{"formula": "AlSi3C3N", "sg": "No. 156", "xc": "GW (G₀W₀@r2SCAN)", "calculated Eg [eV]": 3.44}
{"formula": "Ta8Nb", "sg": "No. 139", "xc": "DFT-r2SCAN", "⟨q_Bader⟩(Ta) [e]": -0.02, "⟨q_Bader⟩(Nb) [e]": 0.13}
{"formula": "Ba3Si2As4", "sg": "No. 15", "xc": "r2SCAN+rVV10", "principal component of the electric field gradient at the silicon site [×10²¹ V/m²]": 2.81, "EFG asymmetry parameter η at the Si site": 0.74}
{"formula": "cubic ThN(100)/hexagonal InN(10-10) stack", "xc": "r2SCAN+rVV10 with HSE06 band edges", "remark": "this method failed a lab check: a barrier's change between two metals on one substrate", "n-type barrier height [eV]": -0.625, "p-type barrier height [eV]": 1.31}
{"formula": "Ga4SnO7", "sg": "No. 31", "xc": "DFT-r2SCAN", "compression modulus [GPa]": 43}
{"formula": "C16H13NO5S2Se", "sg": "No. 4", "xc": "r2SCAN+rVV10", "electron DOS effective mass [m_e]": 6.9, "electron effective density of states (Nc) at room temperature [cm^-3]": 4.5e+20, "energy separation to the next conduction band [eV]": 0.00, "hole effective mass mh* [m_e]": 26, "density-of-states mass md* for holes [m_e]": 11, "Nv at room temperature [cm^-3]": 9.6e+20}
{"formula": "Rb2Cr2UO10", "sg": "No. 2", "xc": "DFT-r2SCAN", "number of electrons in occupied 4p states per Rb atom": 6.0, "DOS-weighted average of E − E_VBM over occupied Rb 4p states [eV]": -8.06, "number of electrons in occupied 3d states per Cr atom": 3.9, "DOS-weighted average of E − E_VBM over occupied Cr 3d states [eV]": -3.48, "number of electrons in occupied 6d states per U atom": 1.6, "DOS-weighted average of E − E_VBM over occupied U 6d states [eV]": -3.14}
{"formula": "IrPt4Zn5", "sg": "No. 123", "xc": "DFT-r2SCAN", "elastic shear modulus [GPa]": 67.1, "E-modulus [GPa]": 181, "Poisson's ratio": 0.35, "calculated density [g/cm³]": 15.4, "bulk modulus (K) [GPa]": 201, "universal anisotropy index A^U": 1.7}
{"formula": "alpha-lithium nitridovanadate", "xc": "DFT-r2SCAN", "mean force-constant self-term for Li [N/m]": 88, "mean force-constant self-term for V [N/m]": 649, "mean force-constant self-term for N [N/m]": 227}
{"formula": "PtRhO2", "sg": "No. 166", "xc": "DFT-r2SCAN", "elastic constant C11 [GPa]": 273, "elastic constant C12 [GPa]": 153, "elastic constant C13 [GPa]": 188, "elastic constant C33 [GPa]": 567, "elastic constant C44 [GPa]": 63.9, "elastic constant C14 [GPa]": -13.5}
{"formula": "HgZnF6", "sg": "P-1", "xc": "DFT-r2SCAN", "interband contribution to ε2 at 3 eV": 2.6, "interband contribution to ε2 at 5 eV": 1.1}
{"formula": "MgRh5", "sg": "No. 155", "xc": "HISS", "lowest optical-branch frequency at the BZ center (negative for an imaginary mode) [1/cm]": -105.8}